Simulation summary

AgCu2NbSe4 [P-42m, no. 111], negative charge carriers (e⁻)
functional: HSE06 + spin-orbit coupling
maximum PF/τ at 300 K: 11 ×10¹⁰ W/(m K² s)
maximum PF/τ at 600 K: 26 ×10¹⁰ W/(m K² s)
maximum PF/τ at 900 K: 35 ×10¹⁰ W/(m K² s)